tetragonal RuRh4 (I4/m), (121)-oriented surface, slab: large
functional: RPBE
adsorption energy of CO calculated with the RPBE functional: -1.693 eV

tetragonal CuSnSbO6 (P42nm)
functional: DFT-HSE06
calculated smallest valence-to-conduction band separation at the same k-point: 2.40 eV
calculated SOC-corrected band gap: 2.26 eV

tetragonal K2Ca2AsP (P4mm)
functional: r2SCAN+rVV10 shifted to the HSE06 gap
ordinary refractive index at 589 nm: 2.64
n_c(589 nm): 2.60

Fd-3m YPt2 (110)/F-43m SiGe (110)
functional: r2SCAN+rVV10 with HSE06 band edges
remark: this method failed a lab check: a barrier's change between two metals on one substrate
Schottky barrier height for electrons: 0.772 eV
Schottky barrier height for holes: 0.236 eV

orthorhombic K2NaMnO4 (Fddd), (101)-oriented surface, K termination above Na, from the bulk band edges
functional: r2SCAN+U
surface ionization potential: 3.89 eV

moganite (SiO2), C at the O position (C(O)), Wyckoff site 8f, x = 0.21, y = 0.43, z = 0.69
functional: DFT-HSE06
remark: further charges may be stable
(1-/2-) double acceptor level above the valence band: 5.24 eV
(1-/2-) double acceptor level below the conduction band: 2.54 eV

orthorhombic YMgScS4 (Imma)
functional: DFT-r2SCAN
r.m.s. amplitude of vibration of scandium parallel to the a axis at 298 K: 0.090 angstrom
u_rms(Sc) along b at 298 K: 0.099 angstrom
Sc c-axis RMS displacement at 298 K: 0.092 angstrom
r.m.s. amplitude of vibration of sulfur parallel to the a axis at 298 K: 0.092 angstrom
u_rms(S) along b at 298 K: 0.096 angstrom
S c-axis RMS displacement at 298 K: 0.094 angstrom

CsGeB3O7 (Pna21)
functional: DFT-r2SCAN
Ge quadrupolar coupling magnitude: 28.2 MHz
frequency of the uppermost Ge NQR line: 4.48 MHz

tetragonal AlAsO4 (I-4)
functional: r2SCAN+rVV10
calculated bandgap energy: 5.32 eV

triclinic NaC10NF14 (P-1)
functional: DFT-r2SCAN
mass density: 2.20 g cm⁻³
energy above the lowest-energy combination of other phases: 296 meV/atom
E_coh: 4.81 eV atom⁻¹

Sc6SnSe3 (P21/m), 119Sn Mössbauer spectrum
functional: DFT-r2SCAN
Sn Mössbauer isomer shift with respect to CaSnO3 or SnO2: 1.76 mm/s
quadrupole splitting ΔE_Q of Sn: 0.61 mm/s
V_zz at the Sn nucleus: -7.19 ×10²¹ V/m²

Ni6Cu5Ga (Immm)
functional: DFT-r2SCAN
n(Ga 4p) per atom summed over filled states: 2.7
centre of gravity of the occupied Ga 4p states with respect to the Fermi energy: -4.25 eV